GGA-PBE run on cubic perovskite cesium magnesium fluoride finished: volume of the unit cell = 77.40 Å³, number of atoms in the cell = 5
r2SCANh run on MgSnVO3F3 (space group P21) finished: volume of the unit cell (18 atoms) = 202.9 Å³
r2SCAN+rVV10 run on rhombohedral thallous bromide (space group No. 160) finished: volume of the unit cell (hexagonal axes) = 700.7 Å³, number of atoms in the cell = 18, volume per atom = 38.93 Å³
rev-vdW-DF2 run on trigonal Ag2PbSbI (space group No. 156) finished: volume of the unit cell = 150.0 Å³, number of formula units Z = 1
BLYP run on face-centered cubic elemental silver finished: volume of the unit cell = 77.36 Å³, number of atoms in the cell = 4
r²SCAN run on orthorhombic strontium zinc oxide (space group No. 62) finished: volume of the unit cell (Z = 4) = 220.0 Å³, volume per atom = 13.75 Å³
r2SCAN+rVV10 run on orthorhombic Ba2ZnP2 (space group No. 72) finished: volume of the unit cell = 565.0 Å³, number of formula units Z = 4
GGA-PBE run on ScNi4B (space group P6/mmm) finished: volume of the unit cell = 141.4 Å³, number of atoms in the cell = 12
r²SCAN run on monoclinic K6PbGeSe6 (space group No. 8) finished: volume of the unit cell (Z = 2) = 940.4 Å³, volume per atom = 33.58 Å³
MS2 run on trigonal InAl3Sb2P2 (space group No. 156) finished: volume of the unit cell (8 atoms) = 207.9 Å³, volume per atom = 25.99 Å³
r2SCAN+D4 run on orthorhombic tellurium chloride pentafluoride (space group No. 63) finished: volume of the unit cell = 517.7 Å³, number of formula units Z = 4, volume per atom = 18.49 Å³
GGA-PBEsol run on monoclinic AlGaP2S8 (space group No. 5) finished: volume of the unit cell = 521.3 Å³, number of formula units Z = 2
r²SCAN run on TlSe-type KInS2 finished: volume of the unit cell (16 atoms) = 409.6 Å³
GGA-PBEsol run on CuAg3Zn2Zr2Se8 (space group C2) finished: volume of the unit cell = 774.9 Å³, number of atoms in the cell = 32
r²SCAN run on Rh4PtZn2Sn (space group P4/mmm) finished: volume of the unit cell (8 atoms) = 116.5 Å³
r²SCAN run on tetragonal La2RuPt3Si4 (space group No. 115) finished: volume of the unit cell (Z = 1) = 179.8 Å³, volume per atom = 17.98 Å³
r²SCAN run on orthorhombic Cu2InGaTe2Se2 (space group No. 42) finished: volume of the unit cell = 828.8 Å³, number of formula units Z = 4, volume per atom = 25.90 Å³
r²SCAN run on monoclinic Ti3WN6 (space group No. 10) finished: volume of the unit cell = 932.0 Å³, number of atoms in the cell = 80
r²SCAN run on NaSr7Ir4Nb4O24 (space group R3) finished: volume of the unit cell (hexagonal axes) = 1500 Å³, number of formula units Z = 3
GGA-PBEsol run on MgCd2S2Se (space group P3m1) finished: volume of the unit cell (6 atoms) = 150.2 Å³
MACE-MPA-0 (machine-learned potential) run on tetragonal Ba2ScNbO6 (space group No. 123) finished: volume of the unit cell (Z = 1) = 145.7 Å³
GGA-PBEsol run on rhombohedral RuCo (space group No. 166) finished: volume of the unit cell (hexagonal axes, 12 atoms) = 144.7 Å³
HSE06 run on Zn2SiGeP3Sb (space group P1) finished: volume of the unit cell (8 atoms) = 171.8 Å³, volume per atom = 21.48 Å³
r²SCAN run on rhombohedral YHfN2 (space group No. 166) finished: volume of the unit cell (hexagonal axes) = 154.1 Å³, number of atoms in the cell = 12, volume per atom = 12.84 Å³
HSE06 run on MgZnTe2 (space group P3m1) finished: volume of the unit cell = 250.1 Å³, number of formula units Z = 2, volume per atom = 31.26 Å³
r²SCAN run on rhombohedral boron nitride (space group No. 160) finished: volume of the unit cell (hexagonal axes, Z = 15) = 176.5 Å³, volume per atom = 5.885 Å³
GGA-PBEsol run on HfV2In4 (space group I4/mmm) finished: volume of the unit cell = 263.4 Å³, number of atoms in the cell = 14
GGA-PBEsol run on triclinic V3MnRe2Co3Pt3 (space group No. 2) (remark: doubtful: it relaxed to a cell whose proportions differ from the given one's by over 8%) finished: volume of the unit cell = 152.7 Å³, number of formula units Z = 1
HSEsol run on tetragonal Ir8Si (space group No. 139) finished: volume of the unit cell = 245.6 Å³, number of atoms in the cell = 18
HSEsol run on hexagonal potassium diselenide (space group No. 189) finished: volume of the unit cell (12 atoms) = 396.0 Å³, volume per atom = 33.00 Å³
GGA-PBE run on face-centered cubic platinum finished: volume of the unit cell (4 atoms) = 62.47 Å³
revTPSS run on hcp zinc (remark: doubtful: it relaxed to a cell whose proportions differ from the given one's by over 8%) finished: volume of the unit cell (2 atoms) = 26.48 Å³, volume per atom = 13.24 Å³